Calculated properties

compound & theory & remark & result \\
\hline
Cd$_{0.875}$Mg$_{0.125}$S$_{0.5}$Se$_{0.5}$/ZnTe interface, strained to ZnTe (001) & HSE06 + SOC & - & conduction band discontinuity ΔE$_c$ (positive if higher in ZnTe) 1.208 eV; valence band discontinuity ΔE$_v$ (positive if higher in Cd$_{0.875}$Mg$_{0.125}$S$_{0.5}$Se$_{0.5}$) -1.053 eV; computed energy gap of Cd$_{0.875}$Mg$_{0.125}$S$_{0.5}$Se$_{0.5}$ 1.833 eV; computed energy gap of ZnTe 1.989 eV \\
Zn$_{0.125}$Cd$_{0.875}$S$_{0.5}$Te$_{0.5}$/In$_{0.1875}$Ga$_{0.8125}$As$_{0.1875}$Sb$_{0.8125}$ interface, strained to GaSb (110) & HSE06 + SOC & this method failed a lab check: barrier for electrons & conduction band discontinuity ΔE$_c$ (positive if higher in In$_{0.1875}$Ga$_{0.8125}$As$_{0.1875}$Sb$_{0.8125}$) 0.024 eV \\
In$_x$Ga$_{1-x}$As (x = 0.3125)/Al$_{0.125}$Ga$_{0.875}$As$_{0.8125}$Sb$_{0.1875}$ interface, strained to GaAs (001) & HSE06 + SOC & - & conduction band discontinuity ΔE$_c$ (positive if higher in Al$_{0.125}$Ga$_{0.875}$As$_{0.8125}$Sb$_{0.1875}$) 0.420 eV; valence band discontinuity ΔE$_v$ (positive if higher in In$_{0.3125}$Ga$_{0.6875}$As) -0.0972 eV; computed energy gap of In$_{0.3125}$Ga$_{0.6875}$As 0.878 eV; computed energy gap of Al$_{0.125}$Ga$_{0.875}$As$_{0.8125}$Sb$_{0.1875}$ 1.20 eV \\
Hg$_{0.3125}$Mg$_{0.6875}$S$_{0.875}$Te$_{0.125}$/CdS$_{1-x}$Te$_x$ (x = 0.0625) interface, strained to InP (001) & HSE06 + SOC & - & conduction band discontinuity ΔE$_c$ (positive if higher in CdS$_{0.9375}$Te$_{0.0625}$) -0.290 eV; valence band discontinuity ΔE$_v$ (positive if higher in Hg$_{0.3125}$Mg$_{0.6875}$S$_{0.875}$Te$_{0.125}$) -0.000659 eV; computed energy gap of Hg$_{0.3125}$Mg$_{0.6875}$S$_{0.875}$Te$_{0.125}$ 2.08 eV; computed energy gap of CdS$_{0.9375}$Te$_{0.0625}$ 1.79 eV \\
CdS/MgSe interface, strained to InP (001) & HSE06 + SOC & - & conduction band discontinuity ΔE$_c$ (positive if higher in MgSe) 1.232 eV; valence band discontinuity ΔE$_v$ (positive if higher in CdS) 0.200 eV; computed energy gap of CdS 2.092 eV; computed energy gap of MgSe 3.524 eV \\
InAs$_{1-x}$P$_x$ (x = 0.9375)/InAs$_{1-x}$P$_x$ (x = 0.125) interface, strained to InAs (001) & HSE06 + SOC & - & conduction band discontinuity ΔE$_c$ (positive if higher in InAs$_{0.875}$P$_{0.125}$) -0.376 eV; valence band discontinuity ΔE$_v$ (positive if higher in InAs$_{0.0625}$P$_{0.9375}$) -0.189 eV; computed energy gap of InAs$_{0.0625}$P$_{0.9375}$ 0.947 eV; computed energy gap of InAs$_{0.875}$P$_{0.125}$ 0.382 eV \\
Al$_x$Ga$_{1-x}$N (x = 0.125)/In$_x$Ga$_{1-x}$N (x = 0.125) interface, strained to ZnO (0001) & HSE06 + SOC & - & conduction band discontinuity ΔE$_c$ (positive if higher in In$_{0.125}$Ga$_{0.875}$N) -0.438 eV; computed energy gap of Al$_{0.125}$Ga$_{0.875}$N 3.247 eV; computed energy gap of In$_{0.125}$Ga$_{0.875}$N 2.685 eV \\
In$_{0.5}$Al$_{0.0625}$Ga$_{0.4375}$As$_{0.75}$P$_{0.25}$/In$_{0.3125}$Al$_{0.125}$Ga$_{0.5625}$As$_{0.9375}$P$_{0.0625}$ interface, strained to InP (001) & HSE06 + SOC & - & conduction band discontinuity ΔE$_c$ (positive if higher in In$_{0.3125}$Al$_{0.125}$Ga$_{0.5625}$As$_{0.9375}$P$_{0.0625}$) 0.016 eV; valence band discontinuity ΔE$_v$ (positive if higher in In$_{0.5}$Al$_{0.0625}$Ga$_{0.4375}$As$_{0.75}$P$_{0.25}$) -0.088 eV; computed energy gap of In$_{0.5}$Al$_{0.0625}$Ga$_{0.4375}$As$_{0.75}$P$_{0.25}$ 0.917 eV; computed energy gap of In$_{0.3125}$Al$_{0.125}$Ga$_{0.5625}$As$_{0.9375}$P$_{0.0625}$ 0.845 eV \\